Simulation summary

In experiments on Gd3Al5O12 (Ia-3d), the optical gap is 5.87 eV (garnet, UV/vis absorption).
Q: What does HSE give for gadolinium aluminum garnet (Ia-3d, No. 230)?
A: The theoretical band-gap energy is 5.99 eV.

Task: estimate the HSE result for RhPdZnAl (P4mm, No. 99).
Answer: D(E) averaged from about 0.2 eV below to about 0.2 eV above E_F 0.213 states/eV per atom and mean magnitude of the group velocity on the Fermi surface 8.077 10⁵ m/s

Task: estimate the r²SCAN+rVV10 result for Cs2SiP2 (Ibam, No. 72).
Answer: c_v at 298 K 0.317 J/(g K)

Task: estimate the GGA-PBEsol result for Be3HgS4 (P-43m, No. 215).
Answer: elastic tensor component C44 47.50 GPa, ν_VRH 0.302, longitudinal wave speed c_L in a polycrystal 5.603 km/s, S-wave velocity of the polycrystalline material 2.986 km/s and θ_D from the mean sound velocity 387.8 K

Q: What does r²SCAN give for MgRu2As2 (I4/mmm, No. 139)?
A: The modulus of rigidity is 39.3 GPa, the elastic modulus (E) is 108 GPa, the Poisson ratio (ν) is 0.37, the mass per unit volume is 7.36 g/cm3, the bulk modulus is 136 GPa and the A_U is 3.1.

Q: What does r²SCAN+rVV10 with HSE06 band edges give for the point defect Mg_Cu in sulvanite Cu3NbTe4 (P-43m, No. 215) (in the growth that favours it most) (remark: further charges may be stable)?
A: The defect formation enthalpy with the Fermi energy at midgap is 1.15 eV.

Task: estimate the r²SCAN result for Sr3YIrO6 (R-3c, No. 167) (at 300 K).
Answer: cubic force at classical thermal amplitudes (% of harmonic) 15, percentage contribution of four-phonon processes to the scattering of heat-carrying phonons 5 and wave-like tunneling share of κ_L in percent 8

Task: estimate the r²SCAN result for Nb2Pd8As (Immm, No. 71).
Answer: 4p-projected electron count per As site in the occupied bands 3.5 and occupied As 4p band center relative to the Fermi level -5.32 eV

Task: estimate the r²SCAN result for KCuTiTeSeS (P21/m, No. 11).
Answer: electric field gradient (EFG) V_zz at tellurium nuclei -11.4 ×10²¹ V/m², electric field gradient asymmetry η at the tellurium nucleus 0.04, electric field gradient (EFG) V_zz at selenium nuclei 8.80 ×10²¹ V/m², electric field gradient asymmetry η at the selenium nucleus 0.84, electric field gradient (EFG) V_zz at sulfur nuclei -2.24 ×10²¹ V/m² and electric field gradient asymmetry η at the sulfur nucleus 0.41

Task: estimate the GGA-PBEsol result for In3Al3N2As4 (P3m1).
Answer: spectral reflectance at 589 nm 31.72 %, real part of the complex refractive index at 589 nm 3.442, extinction coefficient κ (λ = 589 nm) 0.659, real part of the complex refractive index at 193 nm 1.379 and extinction coefficient κ (λ = 193 nm) 2.372

Task: estimate the r²SCAN result for MgV5Ru6 (Immm).
Answer: theoretical band-gap energy 0.00 eV

Q: What does r²SCAN give for the (0 0 1) surface of TlBaVO4 (Pnma, No. 62) (terminated by Ba over 2 O, from the bulk band edges)?
A: The E_vac − E_CBM is 0.93 eV.

Task: estimate the r²SCAN result for Li2Mn2GaTe5 (P21, No. 4).
Answer: modulus of rigidity 7 GPa and elastic modulus (E) 19 GPa

Q: What does r²SCAN+rVV10 give for PtIn2(110)/AgAlTe2(101)?
A: The shortest interatomic distance across the interface is 2.41 Å and the interfacial dipole is -0.208 eV.

Task: estimate the r²SCAN result for Hf2ZrNi9 (P4/mmm).
Answer: product of resistivity and electron mean free path along the least favourable axis 57.6 ×10⁻¹⁶ Ω m²

Q: What does HSE give for K6NaGeVO8 (P21, No. 4)?
A: The enthalpy of formation is -1.91 eV atom⁻¹.

Q: What does HSE12s give for the (0 1 0) surface of WPt5 (Cmmm, No. 65) (11.7 Å film)?
A: The D(E) averaged from about 0.2 eV below to about 0.2 eV above E_F is 0.688 states/eV per atom.

Q: What does r²SCAN+D3(BJ) give for Nb2ZrTiS4Se4 (C2/m)?
A: The lowest zone-centre optic mode frequency (negative when imaginary) is 80.46 1/cm.

Q: What does r²SCAN+U give for CaAg2VO4 (P-1, No. 2)?
A: The mass per unit volume is 5.38 g/cm3, the formation energy ΔE_cp relative to the most competing phases is 28 meV atom⁻¹ and the N(E_F) is 0.03 per eV per atom.

Q: What does r²SCAN give for NiCu2Al2 (C2/c, No. 15)?
A: The product of resistivity and electron mean free path along the least favourable axis is 12.8 ×10⁻¹⁶ Ω m².

Q: What does r²SCAN give for CeNCl (P4/nmm, No. 129)?
A: The DOS effective mass m_d* of the conduction band is 28 m_0, the effective density of states in the conduction band at room temperature is 3.8e+21 cm⁻³, the energy difference between the first and second conduction bands is 0.00 eV, the effective mass (holes) is 2.1 m_0, the valence-band density-of-states effective mass is 10 m_0 and the effective valence band density of states (300 K) is 8.3e+20 cm⁻³.

Task: estimate the r²SCAN result for Ca4N2S (Cmcm, No. 63).
Answer: average phonon frequency of the Ca atoms 206 1/cm, average phonon frequency of the N atoms 346 1/cm and average phonon frequency of the S atoms 207 1/cm

Experimentally, Ba3NiSb2O9 (P63mc) has a density of 6.64 g/cm³ (hexagonal elpasolite).
Q: What does r²SCAN+U give for 6H-B Ba3NiSb2O9?
A: The energy above the convex hull is 0.0 meV atom⁻¹, the mass per unit volume is 6.81 g/cm3 and the formation energy per atom including spin-orbit coupling is -2.338 eV atom⁻¹.

Q: What does r²SCAN+rVV10 give for cesium tetrachlorocuprate (Pnma, No. 62)?
A: The Cs RMS displacement per axis at 298 K is 0.185 Å, the Cu RMS displacement per axis at 298 K is 0.155 Å and the Cl RMS displacement per axis at 298 K is 0.196 Å.